## zirconium nitride fluoride in P21/c, temperature: 600, carriers: holes, doping: 19
r²SCAN results
AMSET p-type PF_best/PF_worst at 600 K and the optimal doping for the best axis: 235.6
maximum p-type thermoelectric figure of merit at 600 K (assumed κL): 0.67
hole deformation potential: 2.9 eV
high-frequency dielectric constant ε∞ used in the AMSET calculation: 5.6
static relative permittivity supplied to AMSET: 21.0
effective polar optical phonon energy: 72 meV